Computed values

When vacancy-ordered double perovskite SnCs₂Cl₆ is calculated with r2SCAN+rVV10 and r2SCAN, the electron Fröhlich coupling constant is 2.98, the electron polaron binding energy is 63 meV, the polaron effective mass m*p (electron) is 1.0 m_e, the hole–LO-phonon Fröhlich coupling αh is 6.24 and the mean longitudinal optical phonon energy is 20 meV.
When DyAsTe (Pnma) is calculated with r²SCAN, the electron Fröhlich coupling constant is 0.167, the electron polaron binding energy is 3.1 meV, the polaron effective mass m*p (electron) is 0.17 m_e and the mean longitudinal optical phonon energy is 18 meV.
When CdSiN₂ (Pna2₁) is calculated with r²SCAN, the electron Fröhlich coupling constant is 0.772, the electron polaron binding energy is 60 meV, the polaron effective mass m*p (electron) is 0.38 m_e, the hole–LO-phonon Fröhlich coupling αh is 1.52, the h⁺ polaron binding energy is 120 meV and the m_pol (holes) is 1.6 m_e.
When Ga₂GeO₄ (Ama2) is calculated with r²SCAN, the electron Fröhlich coupling constant is 2.84, the electron polaron binding energy is 169 meV, the polaron effective mass m*p (electron) is 2.0 m_e and the mean longitudinal optical phonon energy is 57 meV.
We ran r²SCAN on K₂TeO₃ (P3̄) and found that its electron Fröhlich coupling constant is 4.93, its electron polaron binding energy is 178 meV, its polaron effective mass m*p (electron) is 4.5 m_e, its hole–LO-phonon Fröhlich coupling αh is 7.57 and its mean longitudinal optical phonon energy is 33 meV.
We ran r2SCAN+rVV10 and r2SCAN on vacancy-ordered double perovskite SnCs₂Br₆ and found that its electron Fröhlich coupling constant is 2.25, its electron polaron binding energy is 35 meV, its polaron effective mass m*p (electron) is 0.56 m_e, its hole–LO-phonon Fröhlich coupling αh is 4.80, its h⁺ polaron binding energy is 77 meV and its m_pol (holes) is 6.4 m_e.
We ran r²SCAN on Zn4V2O9 (P21) and found that its electron Fröhlich coupling constant is 5.88, its hole–LO-phonon Fröhlich coupling αh is 5.90 and its mean longitudinal optical phonon energy is 52 meV.